DFT results

compound & symmetry & system & theory & remark & result & lab value \\
\hline
tetragonal Cu2 Pd1 Zn5 & I4/mmm, no. 139 & - & r²SCAN & - & electronic density of states at the Fermi level N(EF) 0.26 per eV per atom & - \\
Ca2EuRuO6 & Pc & - & r²SCAN & - & Vzz(Ru) -1.89 ×10²¹ V/m²; ruthenium electric field gradient (EFG) asymmetry parameter 0.75; magnitude of CQ(Ru) 21.1 MHz; highest ν_NQR(Ru) 5.81 MHz & - \\
hexagonal zirconium(II) oxide & P-62m, no. 189 & - & r²SCAN & - & average linear thermal expansion coefficient at 1000 K 8.0 ×10⁻⁶ K⁻¹; average linear thermal expansion coefficient at 1300 K 8.1 ×10⁻⁶ K⁻¹ & - \\
BaAg2ZrS4 & I222 & holes & r2SCAN with spin–orbit coupling & - & thermoelectric power (TEP) at room temperature with doping of 1e+18 per cubic centimetre 386 μV/K; thermoelectric power (TEP) at room temperature with doping of 1e+19 per cubic centimetre 197 μV/K; thermoelectric power (TEP) at room temperature with doping of 1e+20 per cubic centimetre 61 μV/K & - \\
orthorhombic Au1 In1 & Cmcm, no. 63 & - & r²SCAN & - & interband contribution to ε2 at 3 eV 6.6; interband contribution to ε2 at 5 eV 3.5 & - \\
tetragonal Bi1 Mg4 Rb1 Sb2 & P4/mmm, no. 123 & - & r2SCAN+rVV10 & - & Bader partial charge averaged over Rb sites 0.80 e; Bader partial charge averaged over Mg sites 1.53 e; Bader partial charge averaged over Bi sites -2.47 e; Bader partial charge averaged over Sb sites -2.23 e & - \\
tetragonal Cd1 Er2 Ge2 & P4/mbm, no. 127 & - & r²SCAN & - & phonon energy at 50% accumulation of the 77 K electrical resistivity 12 meV & - \\
monoclinic Ga3 Pd2 Sr4 & C2/m, no. 12 & - & r²SCAN & - & mean Bader basin volume V_Bader of Sr 25.6 Å³; mean Bader basin volume V_Bader of Pd 27.8 Å³; mean Bader basin volume V_Bader of Ga 29.9 Å³ & - \\
monoclinic C₁₄H₂₁NO & P2₁, no. 4 & - & r2SCAN+rVV10 & - & cell volume per atom 8 A^3/atom & - \\
NbRh4Al & F-43m & - & HSE06 & - & bulk modulus B0 239 GPa & - \\
orthorhombic Ag1 F3 K2 & Immm, no. 71 & - & r²SCAN & without LO-TO splitting & ω_max(Γ) 251 1/cm & - \\
Ti2VIr2CuGa2 & P-4m2 & - & PBEsol & - & ΔHf -0.6 eV atom⁻¹ & - \\
monoclinic La1 Pd1 S3 Sc1 & P2₁/m, no. 11 & - & r²SCAN & - & interband contribution to ε2 at 0.5 eV 12; interband contribution to ε2 at 0.75 eV 2.4; interband contribution to ε2 at 1 eV 3.2; interband contribution to ε2 at 1.25 eV 2.3; interband contribution to ε2 at 1.5 eV 2.2; interband contribution to ε2 at 2 eV 4.3 & - \\
galena (lead monosulfide) & - & - & revPBE+D3 & - & bulk modulus B0 57 GPa & bulk modulus 59.33 GPa (rock salt, single crystal, from stiffness constants) \\
trigonal Cd3 S2 Te4 Zn3 & P3m1, no. 156 & - & Stillinger-Weber (force field) & without LO-TO splitting & ω_max(Γ) 390 1/cm & - \\
Co1 Ti2 & - & (001) film, parent-cubic {100} orientation, thickness of about 10 Å, with replacement of the outermost titanium by niobium & MS-PBEl & - & density of states within about 0.2 eV of the Fermi energy 1.077 states/eV per atom; spin polarisation of the electronic states near the Fermi level 21.88 %; maximum site-projected spin moment 1.387 μB & - \\
tetragonal Al2 Ga1 In2 N5 & I-4m2, no. 119 & - & GW (G0W0 from HSE06) & - & calculated electronic band gap 2.4 eV & - \\
tetragonal ordered Cs₀.₅Rb₁.₅S & P-4m2, no. 115 & - & PBEsol & - & ΔHf -1.0 eV atom⁻¹ & - \\
tetragonal F1 Na5 Nd4 O16 Si4 & I-4, no. 82 & point defect V_F & r2SCAN with HSE06 band edges & further charges may be stable; 4f levels left out & donor level (+1/0) above Ev 4.94 eV; donor level (+1/0) below Ec 1.39 eV; acceptor level (0/-1) above Ev 5.74 eV; acceptor level (0/-1) below Ec 0.58 eV & - \\
orthorhombic As1 Mg1 Sb1 Sr2 & Cmc2₁, no. 36 & - & HSE06 with spin–orbit coupling & - & undoped Seebeck coefficient α at 900 K (scattering rate ∝ DOS) -512 μV/K & - \\
tetragonal Co2 Pd1 Ta2 & P4/mbm, no. 127 & - & r²SCAN & - & shortest Ta–Co bond length 2.46 Å; shortest Co–Pd bond length 2.70 Å & - \\
monoclinic Cd1 Na2 O2 & P2₁/c, no. 14 & - & r²SCAN & - & electron occupation of the 4d subshell per cadmium atom 9.9; occupied Cd 4d band center relative to the valence band maximum -6.73 eV; electron occupation of the 2p subshell per oxygen atom 5.3; occupied O 2p band center relative to the valence band maximum -1.22 eV & - \\
rhombohedral Bi1 Ge3 Li1 Te5 & R3m, no. 160 & - & r2SCAN shifted to the HSE06 gap with spin–orbit coupling & - & ordinary-ray index of refraction at a wavelength of 589 nm 5.33; n (E ∥ c, λ = 589 nm) 6.08 & - \\
RbCdTlCl6 & P312 & - & LDA & doubtful: it relaxed to a cell whose proportions differ from the given one's by over 8% & cell volume per atom 30 A^3/atom & - \\
rhombohedral zinc fluosilicate & R-3, no. 148 & - & r²SCAN & - & Vzz(F) 14.8 ×10²¹ V/m²; fluorine electric field gradient (EFG) asymmetry parameter 0.18 & - \\
tetragonal Ag1 Ba1 Ga1 Ge2 & I-4m2, no. 119 & - & r²SCAN & - & cell volume per atom 23 A^3/atom & - \\
tetragonal ordered Ge₀.₅Sn₀.₅Te & P4/mmm, no. 123 & applied [001]–[110] shear of +1.5% & LDA & - & strain energy per atom 0.444 meV atom⁻¹; τ 0.343 GPa & - \\
tetragonal Ca1 Ge2 Ir1 Ni1 & I-4m2, no. 119 & - & r²SCAN & - & mean Bader basin volume V_Bader of Ca 13.2 Å³; mean Bader basin volume V_Bader of Ni 13.9 Å³; mean Bader basin volume V_Bader of Ir 22.5 Å³; mean Bader basin volume V_Bader of Ge 18.2 Å³ & - \\
NbW2Mo8 & C2/m & -2.4% biaxial strain in the (010) plane & r2SCAN+SOC & - & density of states within about 0.4 eV of the Fermi energy 0.504 states/eV per atom & - \\
ZnInRhO4 & Imma & - & r²SCAN & - & bulk modulus B0 173 GPa & - \\
tetragonal Co1 Lu1 Si1 & P4/nmm, no. 129 & - & rev-vdW-DF2 & - & density of states within about 0.4 eV of the Fermi energy 0.755 states/eV per atom & - \\
gaspéite (nickelous carbonate) & - & - & r2SCAN+D4 & - & ΔHf -1.4 eV atom⁻¹ & formation enthalpy -664 kJ/mol (298 K) \\